compound & space group & system & functional & remark & result \\
\hline
baddeleyite-type hafnium(IV) oxide & - & Al-Ta pair (Al$_\text{Hf}$–Ta$_\text{Hf}$) & r2SCAN & the host may rearrange around Al_Hf–Ta_Hf(+2) & transition level above valence band (+2/+1) -0.31 eV \\
SbSe$_{2}$ & No. 12 & F substitutional on Se, site 4i at 0.35 0 0.4 & HSE06 & further charges may be stable & transition level above valence band (+1/-1) 1.18 eV; transition level below conduction band (+1/-1) 0.04 eV \\
Na$_{3}$SiSe$_{4}$ & No. 14 & P substitutional on Se, site 4e at 0.48 0.15 0.22 & r2SCAN+rVV10 with HSE06 band edges & - & transition level above valence band (+1/0) 0.48 eV; transition level below conduction band (+1/0) 2.26 eV; transition level above valence band (0/-1) 1.52 eV; transition level below conduction band (0/-1) 1.22 eV \\
Mg$_{2}$CdZnS$_{4}$ & No. 121 & H interstitial & HSE06 & - & transition level above valence band (+1/-1) 2.40 eV; transition level below conduction band (+1/-1) 1.06 eV \\
SbO$_{2}$F & No. 9 & O vacancy, site 4a at 0.07 0.08 0.75 & r2SCAN with HSE06 band edges & further charges may be stable & transition level above valence band (+2/0) 2.09 eV; transition level below conduction band (+2/0) 1.14 eV \\
melt-quenched amorphous La$_{40}$O$_{60}$ & - & C interstitial, mean over sites & HSE06 & this method failed its lab check; a learned potential made the glass; often metastable & transition level above valence band (+1/-1) 3.42 eV; transition level below conduction band (+1/-1) 1.37 eV; transition level above valence band (0/-2) 3.36 eV; transition level below conduction band (0/-2) 1.43 eV \\
cubic Y2O3 & Ia-3 & Al on Y's site next to Ca on Y's site & HSE06 & the host may rearrange around Al_Y–Ca_Y(+1) & transition level above valence band (+1/0) 0.95 eV; transition level below conduction band (+1/0) 4.71 eV \\
chalcopyrite GaAlAs2 & I-42d & interstitial As & HSE06 & further charges may be stable & transition level above valence band (+1/-1) 0.91 eV; transition level below conduction band (+1/-1) 1.17 eV \\
zinc-blende cadmium(II) selenide & - & Ag substitutional on Cd & r2SCAN+rVV10 with HSE06 band edges & further charges may be stable & transition level above valence band (0/-1) 0.70 eV; transition level below conduction band (0/-1) 0.82 eV \\
NaAgZnF$_{4}$ & No. 74 & O substitutional on F, site 8h at 0 0.05 0.24 & r2SCAN with HSE06 band edges & further charges may be stable & transition level above valence band (0/-1) 1.92 eV; transition level below conduction band (0/-1) 1.86 eV \\
RbHfF5 & Cmce & Ta on Hf's site & r2SCAN with HSE06 band edges & - & transition level above valence band (+1/0) 6.37 eV; transition level below conduction band (+1/0) 2.75 eV \\
Sr$_{2}$Bi$_{2}$O$_{7}$ & No. 74 & antisite Bi on the Sr sublattice, site 4a at 0 0 0 & DD-RSH-CAM & further charges may be stable & transition level above valence band (+2/+1) 1.41 eV; transition level below conduction band (+2/+1) 1.24 eV; transition level above valence band (+1/0) 2.64 eV; transition level below conduction band (+1/0) 0.01 eV \\